Simulation summary

r²SCAN predicts that tetragonal HfZn2In [P4/mmm, no. 123] has an electric field gradient Vzz at Hf of -5.15 ×10²¹ V/m², a (Vxx − Vyy)/Vzz at the Hf site of 0.00, an absolute value of eQV_zz/h at the hafnium nucleus of 420 MHz, a highest NQR transition frequency for Hf of 89.9 MHz, an electric field gradient Vzz at Zn of 5.25 ×10²¹ V/m² and a (Vxx − Vyy)/Vzz at the Zn site of 0.14.
r²SCAN+rVV10 predicts that orthorhombic SnAtBr [Pnma, no. 62] has an electric field gradient Vzz at Sn of -6.29 ×10²¹ V/m², a (Vxx − Vyy)/Vzz at the Sn site of 0.71, an electric field gradient Vzz at At of -74.5 ×10²¹ V/m², a (Vxx − Vyy)/Vzz at the At site of 0.01, an electric field gradient Vzz at Br of 15.9 ×10²¹ V/m² and a (Vxx − Vyy)/Vzz at the Br site of 0.17.
r²SCAN gives CoNi4Rh4 [I4/mmm] an electric field gradient Vzz at Co of -0.96 ×10²¹ V/m², a (Vxx − Vyy)/Vzz at the Co site of 0.00, an absolute value of eQV_zz/h at the cobalt nucleus of 9.75 MHz, a highest NQR transition frequency for Co of 2.09 MHz, an electric field gradient Vzz at Ni of -0.59 ×10²¹ V/m² and a (Vxx − Vyy)/Vzz at the Ni site of 0.31.
r²SCAN predicts that orthorhombic Sr2Pt5Si3 [Ibam, no. 72] has an electric field gradient Vzz at Sr of -2.23 ×10²¹ V/m², a (Vxx − Vyy)/Vzz at the Sr site of 0.57, an absolute value of eQV_zz/h at the strontium nucleus of 16.4 MHz and a highest NQR transition frequency for Sr of 2.66 MHz.
r²SCAN gives tetragonal La6Co13Tl [I4/mcm, no. 140] an electric field gradient Vzz at Tl of -5.73 ×10²¹ V/m² and a (Vxx − Vyy)/Vzz at the Tl site of 0.00.
r²SCAN gives filled β-Mn-type Mo3Ni2N an electric field gradient Vzz at Mo of 8.62 ×10²¹ V/m², a (Vxx − Vyy)/Vzz at the Mo site of 0.86, an absolute value of eQV_zz/h at the molybdenum nucleus of 4.59 MHz, a highest NQR transition frequency for Mo of 1.24 MHz, an electric field gradient Vzz at Ni of 0.37 ×10²¹ V/m² and a (Vxx − Vyy)/Vzz at the Ni site of 0.00.
r²SCAN gives hexagonal Mn2Cu3Ge [P6_3/mmc, no. 194] an electric field gradient Vzz at Mn of -1.58 ×10²¹ V/m², a (Vxx − Vyy)/Vzz at the Mn site of 0.17, an absolute value of eQV_zz/h at the manganese nucleus of 12.6 MHz, a highest NQR transition frequency for Mn of 3.75 MHz, an electric field gradient Vzz at Cu of -3.39 ×10²¹ V/m² and a (Vxx − Vyy)/Vzz at the Cu site of 0.31.
r²SCAN gives tetragonal MgPtCuZn [I-4m2, no. 119] an electric field gradient Vzz at Mg of -0.59 ×10²¹ V/m², a (Vxx − Vyy)/Vzz at the Mg site of 0.00, an absolute value of eQV_zz/h at the magnesium nucleus of 2.82 MHz, a highest NQR transition frequency for Mg of 0.846 MHz, an electric field gradient Vzz at Cu of 3.84 ×10²¹ V/m² and a (Vxx − Vyy)/Vzz at the Cu site of 0.00.
r²SCAN predicts that monoclinic Sr4Sn5Ge2 [P2/m, no. 10] has an electric field gradient Vzz at Ge of -8.40 ×10²¹ V/m², a (Vxx − Vyy)/Vzz at the Ge site of 0.12, an absolute value of eQV_zz/h at the germanium nucleus of 39.8 MHz and a highest NQR transition frequency for Ge of 6.63 MHz.
r²SCAN predicts that orthorhombic Sr6IrGa [Amm2, no. 38] has an electric field gradient Vzz at Ga of 8.42 ×10²¹ V/m², a (Vxx − Vyy)/Vzz at the Ga site of 0.87, an absolute value of eQV_zz/h at the gallium nucleus of 34.8 MHz and a highest NQR transition frequency for Ga of 19.5 MHz.
r²SCAN gives orthorhombic Pr6N3S4Br [Pnma, no. 62] an electric field gradient Vzz at Br of -4.14 ×10²¹ V/m², a (Vxx − Vyy)/Vzz at the Br site of 0.89, an absolute value of eQV_zz/h at the bromine nucleus of 30.9 MHz and a highest NQR transition frequency for Br of 17.4 MHz.
r²SCAN gives monoclinic La4Ag2N [C2/m, no. 12] an electric field gradient Vzz at Ag of -8.79 ×10²¹ V/m².
r²SCAN gives cubic MoNi4Pd [F-43m, no. 216] an electric field gradient Vzz at Mo of 0.00 ×10²¹ V/m², an electric field gradient Vzz at Ni of -2.82 ×10²¹ V/m², a (Vxx − Vyy)/Vzz at the Ni site of 0.00, an absolute value of eQV_zz/h at the nickel nucleus of 11.1 MHz, a highest NQR transition frequency for Ni of 5.53 MHz and an electric field gradient Vzz at Pd of 0.00 ×10²¹ V/m².
r²SCAN+rVV10 gives orthorhombic Sr2PaS4 [Pbam, no. 55] an electric field gradient Vzz at Sr of 3.80 ×10²¹ V/m², a (Vxx − Vyy)/Vzz at the Sr site of 0.76, an absolute value of eQV_zz/h at the strontium nucleus of 28.0 MHz and a highest NQR transition frequency for Sr of 4.44 MHz.
r²SCAN predicts that orthorhombic KCu2VS4 [Ama2, no. 40] has an electric field gradient Vzz at K of -0.72 ×10²¹ V/m², a (Vxx − Vyy)/Vzz at the K site of 0.05, an absolute value of eQV_zz/h at the potassium nucleus of 1.05 MHz, a highest NQR transition frequency for K of 0.523 MHz, an electric field gradient Vzz at V of -0.55 ×10²¹ V/m² and a (Vxx − Vyy)/Vzz at the V site of 0.50.
r²SCAN predicts that tetragonal CaPdZnGa2 [I-4m2, no. 119] has an electric field gradient Vzz at Ca of 0.05 ×10²¹ V/m², a (Vxx − Vyy)/Vzz at the Ca site of 0.00, an absolute value of eQV_zz/h at the calcium nucleus of 0.049 MHz, a highest NQR transition frequency for Ca of 0.011 MHz, an electric field gradient Vzz at Zn of 0.29 ×10²¹ V/m² and a (Vxx − Vyy)/Vzz at the Zn site of 0.00.
r²SCAN+rVV10 predicts that monoclinic CsMgPS4 [P2_1/m, no. 11] has an electric field gradient Vzz at Cs of 6.49 ×10²¹ V/m², a (Vxx − Vyy)/Vzz at the Cs site of 0.28, an absolute value of eQV_zz/h at the cesium nucleus of 0.538 MHz, a highest NQR transition frequency for Cs of 0.114 MHz, an electric field gradient Vzz at Mg of -1.23 ×10²¹ V/m² and a (Vxx − Vyy)/Vzz at the Mg site of 0.44.
r²SCAN+rVV10 predicts that orthorhombic BaAg2HfS4 [I222, no. 23] has an electric field gradient Vzz at Ag of -14.7 ×10²¹ V/m², a (Vxx − Vyy)/Vzz at the Ag site of 0.37, an electric field gradient Vzz at Ba of -3.75 ×10²¹ V/m², a (Vxx − Vyy)/Vzz at the Ba site of 0.81, an absolute value of eQV_zz/h at the barium nucleus of 21.4 MHz and a highest NQR transition frequency for Ba of 11.8 MHz.
r²SCAN gives orthorhombic BaSr2O3 [Immm, no. 71] an electric field gradient Vzz at Ba of 8.54 ×10²¹ V/m², a (Vxx − Vyy)/Vzz at the Ba site of 0.54, an absolute value of eQV_zz/h at the barium nucleus of 48.7 MHz, a highest NQR transition frequency for Ba of 25.5 MHz, an electric field gradient Vzz at Sr of 2.37 ×10²¹ V/m² and a (Vxx − Vyy)/Vzz at the Sr site of 0.90.
r²SCAN gives tetragonal Sr2PdCuN [P4/mmm, no. 123] an electric field gradient Vzz at Sr of -14.8 ×10²¹ V/m², a (Vxx − Vyy)/Vzz at the Sr site of 0.42, an absolute value of eQV_zz/h at the strontium nucleus of 109 MHz, a highest NQR transition frequency for Sr of 17.9 MHz, an electric field gradient Vzz at Cu of -9.10 ×10²¹ V/m² and a (Vxx − Vyy)/Vzz at the Cu site of 0.00.
r²SCAN predicts that CuZnF6 [R-3] has an electric field gradient Vzz at Cu of -0.19 ×10²¹ V/m², a (Vxx − Vyy)/Vzz at the Cu site of 0.00, an absolute value of eQV_zz/h at the copper nucleus of 1.02 MHz, a highest NQR transition frequency for Cu of 0.510 MHz, an electric field gradient Vzz at Zn of -0.73 ×10²¹ V/m² and a (Vxx − Vyy)/Vzz at the Zn site of 0.00.
r²SCAN predicts that orthorhombic YPtZn [Cmcm, no. 63] has an electric field gradient Vzz at Y of 3.96 ×10²¹ V/m², a (Vxx − Vyy)/Vzz at the Y site of 0.40, an electric field gradient Vzz at Zn of 7.27 ×10²¹ V/m², a (Vxx − Vyy)/Vzz at the Zn site of 0.47, an absolute value of eQV_zz/h at the zinc nucleus of 21.5 MHz and a highest NQR transition frequency for Zn of 6.19 MHz.
r²SCAN+rVV10 predicts that LiTlMg2Cl6 [C2/c] has an electric field gradient Vzz at Li of -0.054 ×10²¹ V/m², a (Vxx − Vyy)/Vzz at the Li site of 0.63, an absolute value of eQV_zz/h at the lithium nucleus of 0.052 MHz, a highest NQR transition frequency for Li of 0.028 MHz, an electric field gradient Vzz at Tl of -8.57 ×10²¹ V/m² and a (Vxx − Vyy)/Vzz at the Tl site of 0.64.
r²SCAN+U predicts that monoclinic BiCrO3 [P2_1/c, no. 14] has an electric field gradient Vzz at Bi of -62.9 ×10²¹ V/m², a (Vxx − Vyy)/Vzz at the Bi site of 0.30, an absolute value of eQV_zz/h at the bismuth nucleus of 642 MHz, a highest NQR transition frequency for Bi of 106 MHz, an electric field gradient Vzz at Cr of -1.29 ×10²¹ V/m² and a (Vxx − Vyy)/Vzz at the Cr site of 0.43.
r²SCAN gives hexagonal Zr3Ru2RhGa3 [P-62m, no. 189] an electric field gradient Vzz at Zr of 3.39 ×10²¹ V/m², a (Vxx − Vyy)/Vzz at the Zr site of 0.04, an absolute value of eQV_zz/h at the zirconium nucleus of 14.4 MHz, a highest NQR transition frequency for Zr of 4.33 MHz, an electric field gradient Vzz at Ru of 9.69 ×10²¹ V/m² and a (Vxx − Vyy)/Vzz at the Ru site of 0.00.
r²SCAN predicts that tetragonal Sc2CoCu2 [I4/mmm, no. 139] has an electric field gradient Vzz at Sc of 0.75 ×10²¹ V/m², a (Vxx − Vyy)/Vzz at the Sc site of 0.00, an absolute value of eQV_zz/h at the scandium nucleus of 3.96 MHz, a highest NQR transition frequency for Sc of 0.849 MHz, an electric field gradient Vzz at Co of -0.38 ×10²¹ V/m² and a (Vxx − Vyy)/Vzz at the Co site of 0.00.
r²SCAN+rVV10 gives monoclinic MgRhF6 [C2/m, no. 12] an electric field gradient Vzz at Mg of -1.37 ×10²¹ V/m², a (Vxx − Vyy)/Vzz at the Mg site of 0.48, an absolute value of eQV_zz/h at the magnesium nucleus of 6.59 MHz, a highest NQR transition frequency for Mg of 1.90 MHz, an electric field gradient Vzz at Rh of -23.9 ×10²¹ V/m² and a (Vxx − Vyy)/Vzz at the Rh site of 0.03.
r²SCAN gives Ca2YGa4 [Immm] an electric field gradient Vzz at Ca of 0.51 ×10²¹ V/m², a (Vxx − Vyy)/Vzz at the Ca site of 0.96, an absolute value of eQV_zz/h at the calcium nucleus of 0.499 MHz, a highest NQR transition frequency for Ca of 0.096 MHz, an electric field gradient Vzz at Y of 1.46 ×10²¹ V/m² and a (Vxx − Vyy)/Vzz at the Y site of 0.98.
r²SCAN+rVV10 predicts that monoclinic C12H16K2N12O16Zn [C2/m, no. 12] has an electric field gradient Vzz at K of -1.31 ×10²¹ V/m², a (Vxx − Vyy)/Vzz at the K site of 0.43, an absolute value of eQV_zz/h at the potassium nucleus of 1.91 MHz, a highest NQR transition frequency for K of 0.986 MHz, an electric field gradient Vzz at Zn of 2.12 ×10²¹ V/m² and a (Vxx − Vyy)/Vzz at the Zn site of 0.02.
r²SCAN+U predicts that tetragonal AgBiCu2F8 [I422, no. 97] has an electric field gradient Vzz at Cu of -16.1 ×10²¹ V/m², a (Vxx − Vyy)/Vzz at the Cu site of 0.05, an absolute value of eQV_zz/h at the copper nucleus of 85.8 MHz, a highest NQR transition frequency for Cu of 42.9 MHz, an electric field gradient Vzz at F of 8.40 ×10²¹ V/m² and a (Vxx − Vyy)/Vzz at the F site of 0.68.
r²SCAN+rVV10 gives monoclinic KCu2IBrCl [P2_1/m, no. 11] an electric field gradient Vzz at K of 0.69 ×10²¹ V/m², a (Vxx − Vyy)/Vzz at the K site of 0.29, an absolute value of eQV_zz/h at the potassium nucleus of 1.01 MHz, a highest NQR transition frequency for K of 0.511 MHz, an electric field gradient Vzz at Cu of 2.25 ×10²¹ V/m² and a (Vxx − Vyy)/Vzz at the Cu site of 0.47.
r²SCAN+rVV10 predicts that monoclinic Sr5AlI5 [C2/m, no. 12] has an electric field gradient Vzz at Al of 0.99 ×10²¹ V/m², a (Vxx − Vyy)/Vzz at the Al site of 0.19, an absolute value of eQV_zz/h at the aluminum nucleus of 3.51 MHz and a highest NQR transition frequency for Al of 1.05 MHz.